First-principles data

| compound | symmetry | theory | net magnetic moment μ [μB per atom] |
|---|---|---|---|
| tetragonal Li₂LaReN₄ | I-42m | PBE | 0.0 |